Calculated properties

Formula	Symmetry	System	Theory	Remark	Static dielectric constant	experimental value
dinickel orthosilicate	Fd-3m	-	PBEsol+U	-	8.8	Ni2SiO4 (olivine, Pnma): static permittivity = 7.04 (ceramic, microwave frequency, 95.7% dense, Hakki-Coleman resonator)
orthorhombic TiSm2O5	-	-	DFT (r2SCAN)	-	15.7	-
SnPdLuLi	F-43m	-	DFT-LDA	doubtful	25.6	-
NdFeO3	Pnma	-	r²SCAN+U and HSE06	-	24.5	-
ZnCdTeSe	R3m	-	r²SCAN and r²SCAN+rVV10	-	11.4	-
lead orthoarsenate	P21/c	-	DFT (r2SCAN)	-	29.7	-
BaEr2Se4	Pnma	-	r²SCAN and r²SCAN+rVV10	-	14.3	-
1111-type FeCaAsF	-	-	r²SCAN and PBEsol+U	-	22.2	-
BeHg3Te4	P-43m	-	r²SCAN and r²SCAN+rVV10	-	18.8	-
Cu3TaTe3S	R3m	-	HSEsol	-	7.5	-
CuK6Si2O8	P-1	-	r²SCAN and HSE06	-	6.6	-
RbSnAlF6	P1	on the lattice of CsSnAlF6	DFT (PBEsol)	-	16.3	-